First-principles data

1. Ta4Os4Ir5Pt3 (P-42m, tetragonal): GGA-PBE energy above competing phases 13 meV/atom